First-principles data

When In2AlGaO6 (R3, no. 146) is calculated with MACE-MPA-0+D3(BJ) (machine-learned potential), the volume of the conventional unit cell (hexagonal axes) is 323.3 Å³ and the number of formula units Z is 3.